Ni on Mg's site in Mg4TeSe2S (P-4m2) (site 2g at 0 0.5 0.15) was studied in r2SCAN+rVV10 with HSE06 band edges, where its zero-phonon line (ZPL) for hole capture at q = -1 equals 2.06 eV, its d$_{FC}$ (hole capture, initial charge state -1) equals 0.25 eV, its mean phonon energy E$_{ph}$ for capture of a hole by the -1 charge state equals 35 meV, its Huang–Rhys factor (lower bound) for hole capture in the -1 charge state equals 7.1, its classical barrier ΔE$_{b}$ for non-radiative hole capture in the -1 charge state equals 3.34 eV and its E$_{em}$ (radiative h⁺ capture, initial charge -1) equals 1.81 eV.